DFT results

formula & symmetry & functional & Weiss temperature θ$_{W}$ [K] & experiment \\
\hline
OsF6 & Pnma & r²SCAN+rVV10 & 35 & OsF6 (Im-3m): Curie-Weiss temperature -66 K (magnetic susceptibility) \\
Sr$_{2}$ScWO$_{6}$ & R$\bar{3}$, #148 & r²SCAN+U & -3.7 & - \\
Sr$_{4}$CoRuO$_{8}$ & Cmmm, #65 & r²SCAN+U & 156 & - \\
TiV2Au & Ama2 & DFT (r2SCAN) & -976 & - \\